Calculated properties

Task: estimate the r2SCAN result for trigonal Ba$_{2}$O$_{9}$Os$_{2}$Sr$_{2}$ [P321, No. 150].
Answer: cell volume (Z = 1) 218.1 Å³

Task: estimate the r2SCAN+rVV10 result for orthorhombic CsInRbSb$_{2}$ [Pnma, No. 62].
Answer: unit cell volume (40 atoms) 1718 Å³ and volume per atom 42.96 Å³